DFT results

Y-V-Ir-Al compound YVIr<sub>2</sub>Al [I-4m2, No. 119] by HSEsol → unit cell volume (Z = 2) 173.0 Å³
CdGeP<sub>2</sub> [Pna2<sub>1</sub>, No. 33] by DFT (r2SCAN) → volume of the conventional unit cell 360.2 Å³, number of atoms in the cell 16
gold scandium sulfide AuScS<sub>2</sub> [R-3m, No. 166] by DFT (r2SCAN) → unit cell volume (hexagonal axes) 273.6 Å³, number of formula units Z 3
gold lanthanum sulfide Au<sub>5</sub>LaS<sub>4</sub> [P-1, No. 2] by DFT (r2SCAN) → conventional cell volume (10 atoms) 234.7 Å³, volume per atom 23.47 Å³
NiAs-type MgTe by DFT (PBEsol) → volume of the conventional unit cell 103.1 Å³, number of formula units Z 2, volume per atom 25.77 Å³
L12 AgCu<sub>3</sub> [Pm-3m, No. 221] by DFT (r2SCAN) → conventional cell volume 51.75 Å³, number of atoms in the cell 4
Zr-Ir-Ru compound Zr<sub>2</sub>IrRu<sub>3</sub> [R-3m, No. 166] by PET-OMat-S (machine-learned potential) → volume of the conventional unit cell (hexagonal axes) 300.2 Å³, number of formula units Z 3
scandium nickel boride Sc<sub>3</sub>Ni<sub>7</sub>B<sub>2</sub> [R-3m, No. 166] by DFT (r2SCAN) → volume of the unit cell (hexagonal axes, 36 atoms) 429.1 Å³
rubidium calcium zinc fluoride Rb<sub>2</sub>CaZnF<sub>6</sub> [Fm-3m, No. 225] by rev-vdW-DF2 → unit cell volume (40 atoms) 641.5 Å³
Nb6Cu5Rh [C2/m] by DFT (r2SCAN) → unit-cell volume (24 atoms) 358.3 Å³
hexagonal-diamond Ge [P63/mmc] by AM05 → unit-cell volume 93.89 Å³, number of atoms in the cell 4, volume per atom 23.47 Å³
KCo2Hg9 [P6/mmm] by DFT (PBE) → cell volume (12 atoms) 302.1 Å³, volume per atom 25.18 Å³
Al<sub>4</sub>PAsSb<sub>2</sub> [R3m, No. 160] by SevenNet-l3i5 (machine-learned potential) → volume of the unit cell (hexagonal axes, 24 atoms) 624.8 Å³
Ca-Y-Cu compound CaY<sub>2</sub>Cu<sub>6</sub> [P6/mmm, No. 191] by DFT (r2SCAN) → cell volume (Z = 1) 166.3 Å³
Sc-Mg-Ag compound Sc<sub>11</sub>Mg<sub>9</sub>Ag<sub>4</sub> [Cmmm, No. 65] by DFT (r2SCAN) → unit cell volume (Z = 2) 1070 Å³
Fr<sub>2</sub>SbF<sub>8</sub> [C2/m, No. 12] by DFT (r2SCAN) → unit-cell volume (Z = 2) 544.7 Å³
Mo-Rh-Zn compound MoRh<sub>2</sub>Zn [P4/mmm, No. 123] by r2SCAN+SOC → cell volume V 55.75 Å³, number of atoms in the cell 4, volume per atom 13.94 Å³
Sc-Co compound Sc<sub>5</sub>Co [C2/m, No. 12] by DFT (r2SCAN) → volume of the conventional unit cell (Z = 2) 262.4 Å³
CdBiO<sub>2</sub>Cl [P2<sub>1</sub>/m, No. 11] by PBE+D3(BJ) → cell volume V (Z = 2) 190.7 Å³
La4Ru4AlGa [C2] by DFT (r2SCAN) → conventional cell volume 443.3 Å³, number of formula units Z 2
Ni2PdSb6 [P-31m] by DFT (r2SCAN) → unit cell volume (Z = 1) 199.0 Å³, volume per atom 22.11 Å³
calcium magnesium silicide Ca<sub>2</sub>MgSi<sub>3</sub> [R-3m, No. 166] by BLYP → unit cell volume (hexagonal axes, 18 atoms) 383.5 Å³
scheelite-type BaWO<sub>4</sub> by optB88-vdW → cell volume V (Z = 4) 402.3 Å³
Ti-In compound Ti<sub>2</sub>In<sub>5</sub> [Cmmm, No. 65] by DFT (r2SCAN) → volume of the conventional unit cell (14 atoms) 310.1 Å³
Zn<sub>5</sub>S<sub>2</sub>Se<sub>2</sub>Te [I-4m2, No. 119] by PBE+D3(BJ) → unit cell volume 450.7 Å³, number of atoms in the cell 20
hafnium titanium telluride Hf<sub>2</sub>TiTe<sub>6</sub> [C2/m, No. 12] by rev-vdW-DF2 → unit cell volume (18 atoms) 517.8 Å³, volume per atom 28.77 Å³
Ti-Ta-Cr compound Ti<sub>2</sub>TaCr [P4/mmm, No. 123] by DFT (PBEsol) → unit cell volume (4 atoms) 60.89 Å³
W-Ru compound WRu<sub>11</sub> [R32, No. 155] by PET-MAD-S 1.6 (machine-learned potential) → conventional cell volume (hexagonal axes, Z = 3) 493.3 Å³
Heusler MnCo<sub>2</sub>Ga by MACE-MPA-0 (machine-learned potential) → unit-cell volume 189.4 Å³, number of formula units Z 4
Fe-Ni-Pt compound Fe<sub>2</sub>NiPt<sub>3</sub> [P4/mmm, No. 123] by DFT (r2SCAN) → unit cell volume 81.90 Å³, number of atoms in the cell 6
Zn<sub>11</sub>BeTe<sub>2</sub>Se<sub>10</sub> [P3m1, No. 156] by DFT (r2SCAN) → conventional cell volume 558.0 Å³, number of formula units Z 1, volume per atom 23.25 Å³
barium tantalum oxide BaTa<sub>2</sub>O<sub>6</sub> [Pbam, No. 55] by DFT (PBEsol) → volume of the conventional unit cell (18 atoms) 248.4 Å³